Simulation summary

Q: What does r2SCAN+D4 give for LuAlH<sub>6</sub> (#166) (under 4 GPa) (remark: doubtful)?
A: The mean electron effective mass is 0.29 electron masses.

Q: What does DD-RSH-CAM give for Vac<sub>Te</sub> in ordered CdTe<sub>0.25</sub>Se<sub>0.5</sub>S<sub>0.25</sub> (#121) (remark: further charges may be stable)?
A: The transition level above valence band (+2/0) is 1.48 eV and the transition level below conduction band (+2/0) is 0.52 eV.

Q: What does DFT-PBEsol give for ordered Hg<sub>0.5</sub>Cd<sub>0.5</sub>Te (#8)?
A: The lowest optical phonon at the zone centre (negative if imaginary) is 21.10 cm⁻¹.

Task: estimate the r2SCAN with HSE06 band edges result for O vacancy in NaZnPO4 (P21/c) (site 4e at 0.31 0.64 0.09, in the growth that favours it most) (remark: further charges may be stable).
Answer: formation energy with Fermi level at valence band top (charge +2) -3.50 eV, formation energy with Fermi level at valence band top (charge +1) -0.56 eV and formation energy with Fermi level at valence band top (charge 0) 1.30 eV

Task: estimate the r2SCAN+rVV10 result for NaTlPaCl6 (P-31c).
Answer: mean electron effective mass 38.00 electron masses

Q: What does DFT-r2SCAN give for ErNiP (P63/mmc)?
A: The unscreened plasma energy of free electrons is 3.70 eV, the least unscreened plasma energy over polarisations is 3.30 eV, the lowest plasmon is 17.79 eV, the plasmonic quality −ε1/ε2 at 633 nm is 0.11, the sunlight absorbed by an opaque piece is 54 % and the daylight through a 10 nm film is 41 %.

Q: What does DFT-r2SCAN give for Co<sub>5</sub>Si<sub>2</sub>B (#140)?
A: The density is 7.56 g/cm³.

Task: estimate the r2SCAN+rVV10 result for C<sub>11</sub>H<sub>7</sub>N<sub>5</sub> (#9).
Answer: mean electron effective mass 8.40 electron masses

Q: What does r2SCAN shifted to the HSE06 gap give for Pb<sub>2</sub>Cd(BO<sub>3</sub>)<sub>2</sub> (#12)?
A: The refractive index at long wavelengths is 2.10, the electronic permittivity is 4.41, the refractive index at 589 nm is 2.16, the birefringence at long wavelengths is 0.152, the birefringence at 589 nm is 0.175 and the Abbe number is 24.

Task: estimate the r2SCAN+rVV10 result for BeTe (R-3m).
Answer: rms displacement along one axis at 298 K (Be) 0.128 Å and rms displacement along one axis at 298 K (Te) 0.113 Å

Q: What does DFT-PBEsol give for Zr3MoIr2 (Cmmm)?
A: The bulk modulus is 200 GPa.

Task: estimate the DFT-r2SCAN result for Hf<sub>6</sub>Zr<sub>3</sub>O (#36).
Answer: field gradient Vzz (O) -0.25 ×10²¹ V/m², field gradient's asymmetry (O) 0.49, quadrupole coupling size (O) 0.158 MHz and highest NQR line (O) 0.045 MHz

Q: What does DFT-r2SCAN give for SrTa<sub>4</sub>O<sub>11</sub> (#182)?
A: The bulk modulus is 188 GPa.

Task: estimate the DFT-r2SCAN result for Y<sub>5</sub>Ni<sub>6</sub>In<sub>11</sub> (#65).
Answer: electrons per atom (filled shells, Y 4d) 2.1, band centre from the Fermi level (filled shells, Y 4d) -2.39 eV, electrons per atom (filled shells, Ni 3d) 8.9, band centre from the Fermi level (filled shells, Ni 3d) -1.85 eV, electrons per atom (filled shells, In 5s) 1.1 and band centre from the Fermi level (filled shells, In 5s) -6.16 eV

Task: estimate the DFT-r2SCAN result for Ca2NiCoN2 (P42/mnm).
Answer: shear modulus 56 GPa

Task: estimate the DFT-PBEsol result for CrTaN<sub>2</sub> (#194).
Answer: formation energy -0.9 eV per atom